Compound	Symmetry	Method	Result
Hf3ZrC3N	R3m	r2SCAN	cell volume (hexagonal axes, Z = 3) 298.1 Å³
Y12Co6Te	Im-3	r2SCAN	cell volume 927.6 Å³; number of atoms in the cell 38
orthorhombic zinc silicon nitride	-	PET-MAD-S 1.6+D3(BJ) (machine-learned potential)	volume of the unit cell 162.7 Å³; number of atoms in the cell 16
Bi2Sb2S3	R-3m, #166	optB86b-vdW	unit cell volume (hexagonal axes, 21 atoms) 575.2 Å³
H3P7O9	P-1, #2	r2SCAN	volume of the unit cell 1263 Å³; number of atoms in the cell 76
Na2CdSnS3Se	Cm, #8	PBEsol	cell volume (16 atoms) 436.4 Å³; volume per atom 27.27 Å³
InGe2TaO6	P4/mmm, #123	MACE-MPA-0 (machine-learned potential)	volume of the unit cell (Z = 1) 137.9 Å³; volume per atom 13.79 Å³
NaIrSe2	P-3m1, #164	rSCAN	unit-cell volume (Z = 1) 82.13 Å³; volume per atom 20.53 Å³
CuSbSe	Pmn2_1, #31	r2SCAN	cell volume V (Z = 2) 128.2 Å³
hexagonal lithium phosphide	-	PBEsol	cell volume V (8 atoms) 114.7 Å³
LuZn3Hf3F21	C2/c, #15	PBE0	unit-cell volume 1916 Å³; number of atoms in the cell 112
Ti2Sb	I4/mmm, #139	r2SCAN	unit cell volume 228.8 Å³; number of formula units Z 4